Simulation summary

Formula & Space group & Functional & Average interband dielectric loss factor ε″ over the 800–2500 nm band \\
\hline
AlBaAs2 & Immm & r2SCAN+rVV10 & 8.1 \\
CuPd8Ge2 & Immm & r2SCAN & 46 \\
Y10Ge3Bi3 & P-62m & r2SCAN & 17 \\
CuNiSi & P6_3/mmc & r2SCAN & 12 \\